First-principles data

According to PET-MAD-S 1.6 (machine-learned potential), Cs₂CdGeCl₆ (No. 225) has a cell volume V (Z = 4) of 1175 Å³.
According to MACE-MPA-0 (machine-learned potential), TlSe-type InGaTe2 (I4/mcm) has a cell volume V of 502.6 Å³, a number of formula units Z of 4 and a volume per atom of 31.41 Å³.
According to PBEsol, ordered Cs₂Sn₀.₅Ge₀.₅Cl₆ (No. 166) has a cell volume V (hexagonal axes, 54 atoms) of 1634 Å³ and a volume per atom of 30.25 Å³.
At the PET-MAD-S 1.6 (machine-learned potential) level, NaMgAs (No. 129) shows a cell volume V of 136.4 Å³, a number of atoms in the cell of 6 and a volume per atom of 22.73 Å³.
According to HSE06, Mg₃Sc₆HfTi₂ (No. 65) has a cell volume V (Z = 2) of 543.8 Å³.
At the PBEsol level, Ni₂CuGa₃ (No. 164) shows a cell volume V of 73.22 Å³ and a number of atoms in the cell of 6.
According to PBEsol, y-Y₂Si₂O₇ has a cell volume V of 280.3 Å³, a number of atoms in the cell of 22 and a volume per atom of 12.74 Å³.
According to PBEsol, ordered In₀.₅Ga₀.₅SbN₂ (No. 82) has a cell volume V (16 atoms) of 250.9 Å³.
At the r²SCANh+SOC level, chalcopyrite AgAlSe₂ shows a cell volume V of 392.7 Å³, a number of atoms in the cell of 16 and a volume per atom of 24.55 Å³.
At the AM05 level, Nb₃AlC₂N₂ (No. 156) shows a cell volume V (8 atoms) of 101.9 Å³.
At the PET-MAD-S 1.6 (machine-learned potential) level, In₂AlAs₃ (No. 119) shows a cell volume V of 317.3 Å³ and a number of atoms in the cell of 12.
According to SevenNet-l3i5 (machine-learned potential), PbCd₅Se₆ (No. 12) has a cell volume V of 593.6 Å³, a number of formula units Z of 2 and a volume per atom of 24.73 Å³.
According to r2SCAN, CaB₂C₂ (No. 140) has a cell volume V (20 atoms) of 211.2 Å³.
At the PBEsol level, HfNbCN (No. 160) shows a cell volume V (hexagonal axes, 12 atoms) of 135.0 Å³.
According to LDA, Sn₂HfGeP₄ (No. 8) has a cell volume V (16 atoms) of 393.9 Å³.
According to PBE, ordered Zr₀.₅Hf₀.₅O₂ (No. 119) has a cell volume V of 172.4 Å³, a number of atoms in the cell of 12 and a volume per atom of 14.37 Å³.
At the B3LYP level, monoclinic KClO₃ (No. 11) shows a cell volume V of 187.2 Å³ and a number of formula units Z of 2.
According to r2SCAN, AgGa2ZrO6 (Pc) has a cell volume V of 913.6 Å³ and a number of formula units Z of 8.
According to PET-OMAD-S (machine-learned potential), In3Sb (Fm-3m) has a cell volume V (16 atoms) of 417.7 Å³.
At the PBE level, In3PAs2 (Imm2) shows a cell volume V (Z = 2) of 342.1 Å³.
At the r2SCAN level, Ce2Ni2Zn (Immm) shows a cell volume V of 186.6 Å³ and a number of atoms in the cell of 10.
According to r2SCAN, LuCoGeH (No. 129) has a cell volume V (8 atoms) of 104.0 Å³.
At the LDA level, PbHgS₂ (No. 166) shows a cell volume V (hexagonal axes, 12 atoms) of 265.6 Å³ and a volume per atom of 22.13 Å³.
According to r²SCANh, Li₄MgWO₆ (No. 5) has a cell volume V of 214.6 Å³ and a number of atoms in the cell of 24.
According to r²SCAN+D3(BJ)-ATM, ZnAl5 (P2/m) has a cell volume V of 93.13 Å³ and a number of formula units Z of 1.
According to PBEsol, PtGe (No. 194) has a cell volume V of 67.75 Å³, a number of formula units Z of 2 and a volume per atom of 16.94 Å³.
According to LDA, Mg₂In₂Se₃Te₂ (No. 164) has a cell volume V (Z = 1) of 241.9 Å³.
According to r2SCAN, ordered AlAs₀.₆Sb₀.₄ (No. 160) has a cell volume V (hexagonal axes, 30 atoms) of 762.8 Å³.
At the r²SCAN+rVV10 level, RbIn2Sn2 (I4/mmm) shows a cell volume V (Z = 2) of 318.7 Å³.
At the rev-vdW-DF2 level, FeCl₃ (No. 193) shows a cell volume V (Z = 2) of 167.8 Å³ and a volume per atom of 20.98 Å³.
According to PBEsol, PbZrO₃ (No. 11) has a cell volume V of 136.9 Å³, a number of formula units Z of 2 and a volume per atom of 13.69 Å³.
According to PBEsol, TaMo3 (Cmmm) has a cell volume V (8 atoms) of 126.9 Å³ and a volume per atom of 15.86 Å³.